r²SCAN gives a neutral S vacancy in BaB2S3O13 (space group Pnma) (site 8d at 0.15 0.56 0.06, S-rich) a formation energy of 8.3 eV.
SevenNet-l3i5 (machine-learned potential) gives neutral Vac_Hf (next to 6 N) in rhombohedral Hf3Ti2C2N3 (space group R-3m) (40-atom cell, chemical potentials of the pure elements) a formation energy of 2.8 eV.